Simulation summary

Formula & Space group & System & measured & Method & Remark & Result \\
\hline
Li2Nb2Rh2TlIn & P-4m2 & - & - & r2SCAN+rVV10 & - & shear modulus 65 GPa; Young modulus 172 GPa \\
Hf4Ti2CN5 & P3m1 & neutral Hf vacancy (site 4 of 4), 48-atom cell, from the pure elements & - & r2SCAN & - & E_form 5.07 eV \\
Ruddlesden-Popper Sr2IrO4 & - & - & - & r2SCAN & - & C_abs/V of a small sphere in water (400–700 nm) 11 μm²/μm³; C_abs/V of a small sphere in water (700–1350 nm) 10 μm²/μm³ \\
4H-SnS2 & - & - & SnS2 (P-3m1): electronic permittivity = 7.6 (in the basal plane, infrared reflectivity) & r2SCAN+rVV10 and r2SCAN & - & position of the strongest Raman peak 317 cm⁻¹; percent area of the most intense Raman band 98; Raman scattering efficiency of the most intense mode 6100 ×10⁻⁹ per cm per sr; Raman efficiency (total) 6200 ×10⁻⁹ per cm per sr; average electronic dielectric constant 6.65 \\
Ba2GaAsTe5 & Pnma & - & - & r2SCAN+rVV10 & - & distance to the convex hull 0.0 meV/atom; cohesion energy 3.65 eV/atom; volumetric mass density 5.59 g/cc; formation energy with SOC -1.083 eV/atom \\
δ-SnAu & P6_3/mmc & - & - & LDA & - & bulk elastic modulus 101 GPa \\
Ti5Pt4Al & P4/mmm & - & - & r2SCAN+rVV10 & - & average DOS within approximately ±0.2 eV of the Fermi level 1.053 states/eV per atom \\
CdSO4·H2O & P21/c & interstitial O & - & r2SCAN with HSE06 band edges & - & donor level (0/+) above Ev 1.05 eV; donor level (0/+) below Ec 4.57 eV; acceptor level (-/0) above Ev 3.16 eV; acceptor level (-/0) below Ec 2.46 eV; double acceptor level (2-/-) above Ev 4.00 eV; double acceptor level (2-/-) below Ec 1.62 eV \\
Ca2TiSnSi2O10 & P-1 & Cr incorporated on the Sn sublattice, in the growth environment that most promotes this defect & - & r2SCAN with HSE06 band edges & - & formation energy with the Fermi level at midgap 0.47 eV \\
CoSn2 & C2/m & - & - & r2SCAN & - & lightness in the CIE L*a*b* color space 77; redness (a*) 0.00; CIELAB yellow-blue coordinate b* 1; chroma C* 1 \\
CaLaFeTaO6 & Pc & - & - & r2SCAN+U & - & r.m.s. amplitude of vibration of iron parallel to the a axis at 298 K 0.073 Å; RMS atomic displacement (Fe, b axis, 298 K) 0.072 Å; rms displacement of Fe along c at 298 K 0.072 Å; r.m.s. amplitude of vibration of tantalum parallel to the a axis at 298 K 0.062 Å; RMS atomic displacement (Ta, b axis, 298 K) 0.062 Å; rms displacement of Ta along c at 298 K 0.062 Å \\
Na2S & P63/mmc & - & - & r2SCAN & - & S 3p orbital occupancy per atom 5.4; sulfur 3p band centre (filled states only, valence band top at zero) -1.38 eV \\
KMnCl2F & P4/mmm & - & - & r2SCAN+U & has imaginary modes & frequency of the most unstable phonon mode -36 cm⁻¹; phonon cutoff frequency 511 cm⁻¹; highest LO phonon frequency at Γ 511 cm⁻¹ \\
ordered Ga0.25Al0.75N & Cm & N interstitial & - & r2SCAN with HSE06 band edges & - & emission linewidth at room temperature for electron capture by the 0 charge state 0.73 eV \\
K4BeAs2 & R-3m & - & - & HSE06 & - & computed energy band gap 1.61 eV \\
Ba2SrSeO6 & Fm-3m & - & - & r2SCAN & - & distance to the convex hull 0.0 meV/atom; cohesion energy 4.86 eV/atom; volumetric mass density 6.07 g/cc \\
Ti3Ir2Pt & P4/mmm & -1.2% (001) biaxial strain & - & r2SCAN & without LO-TO splitting & highest-frequency Γ mode without LO–TO splitting 303 cm⁻¹ \\
HfTi2C2 (11-20) & R-3m & 4.7-Å-thick slab & - & r2SCAN+SOC & - & electron work function 3.32 eV \\
MgIrGe & P4/nmm & - & - & r2SCAN+rVV10 & doubtful: it includes the strain energy of another functional's geometry & E_form -0.48 eV/atom \\
TiAs2O6F2 & P-3 & - & - & SCAN0 & - & computed energy band gap 5.84 eV \\
film of CsCl-type PrHg(100) on cubic PbS(100) & - & - & - & r2SCAN+rVV10 with HSE06 band edges & this method failed a lab check: a barrier's change between two metals on one substrate; 4f levels left out & φBp 0.262 eV \\
AgRhS2 & P6_3/mmc & elements: metals & - & r2SCAN+rVV10 & - & lowest energy change on exchanging the positions of two dissimilar atoms 3.63 eV \\
Mg5CdS2Se4 & P1 & - & - & r2SCAN & - & lowest zone-center optical phonon frequency (negative if imaginary) 53.57 cm⁻¹ \\
Y2Ir2In3 & C2/m & - & - & r2SCAN & - & shear modulus 42.6 GPa; Young modulus 113 GPa; transverse contraction ratio 0.32; volumetric mass density 9.91 g/cc; bulk modulus B 105 GPa; elastic anisotropy (universal index) 0.50 \\